{"compound": "La1 Lu1 S3", "space_group": "Pnma", "method": "PBEsol", "unit cell volume (20 atoms) [Å³]": 469.3, "volume per atom [Å³]": 23.46}